DFT results

tetragonal NbAs(103)/cubic SiGe(110) interface; r²SCAN+rVV10 (remark: this method failed a lab check: work of separation); work of interfacial separation: 1.59 J/m^2
barium titanium oxide BaTi6O12 [C2/m]; r²SCAN+U shifted to the HSE06 gap; theoretical onset–gap separation (E_onset − E_gap): 0.03 eV; direct absorption edge (α = 10 μm⁻¹): 1.34 eV; ideal PCE at 0.5 μm absorber thickness (direct transitions only): 30.6 %